β-WP2(111) on trigonal BaMg2As2(0001) / r2SCAN+rVV10 (remark: this method failed a lab check: work of separation) / W_sep 1.24 J/m^2
cubic NbC(100) on fcc Au(100) / r2SCAN+rVV10 / W_sep 1.87 J/m^2 / smallest cross-interface atomic separation 2.18 Å / work function of NbC minus that of Au -1.37 eV
cubic LaH2(111) on TiSi2(001) [Fddd] / r2SCAN+rVV10 / W_sep 1.96 J/m^2 / smallest cross-interface atomic separation 1.94 Å / work function of LaH2 minus that of TiSi2 -1.25 eV
spinel ZnAl2S4(110) on tetragonal BaTiO3(110) / r2SCAN+rVV10 / W_sep 0.89 J/m^2 / smallest cross-interface atomic separation 1.73 Å / interface dipole Δ 0.72 eV
TiO2(110) [P42/mnm] on zircon-type ZrSiO4(100) / r2SCAN+rVV10 / W_sep 0.744 J/m^2 / smallest cross-interface atomic separation 2.11 Å / interface dipole Δ 0.395 eV
cubic SrHg(110) on cubic YSe(100) / r2SCAN+rVV10 / W_sep 0.870 J/m^2 / smallest cross-interface atomic separation 3.18 Å / work function of SrHg minus that of YSe 0.238 eV
hexagonal Pt2Si3(0001) on hexagonal CuScO2(10-10) / r2SCAN+rVV10 (remark: this method failed a lab check: work of separation) / W_sep 1.77 J/m^2
cubic SrS(100) on cubic SrTiO3(100) / r2SCAN+rVV10 / W_sep 0.711 J/m^2 / smallest cross-interface atomic separation 2.47 Å / interface dipole Δ -0.432 eV
perovskite PrScO3(001) on cubic BaSnO3(110) / r2SCAN+rVV10 / W_sep 3.19 J/m^2 / smallest cross-interface atomic separation 2.07 Å / interface dipole Δ -0.531 eV
zinc-blende ZnTe(110) on tetragonal HfO2(100) / r2SCAN+rVV10 / W_sep 0.62 J/m^2 / smallest cross-interface atomic separation 1.96 Å / interface dipole Δ 1.09 eV
cubic MgAg(110) on tetragonal TiAl3(112), coincidence cell 4 / r2SCAN+rVV10 / W_sep 2.07 J/m^2 / smallest cross-interface atomic separation 2.59 Å / work function of MgAg minus that of TiAl3 -0.0474 eV
β′-NbRu(110) on trigonal SrMg2As2(10-11) / r2SCAN+rVV10 (remark: this method failed a lab check: work of separation) / W_sep 1.59 J/m^2
orthorhombic BaTiO3(010) on tetragonal Bi2O2Se(103) / r2SCAN+rVV10 / W_sep 1.18 J/m^2 / smallest cross-interface atomic separation 1.85 Å / interface dipole Δ -0.146 eV
Rh(111)/Sc2Si2O7(111) stack / r2SCAN+rVV10 (remark: this method failed a lab check: a work of adhesion's change between two substrates) / W_sep 0.99 J/m^2 / W_adh (upper limit 2 × metal surface energy) 0.99 J/m^2 / Young's contact angle 129 °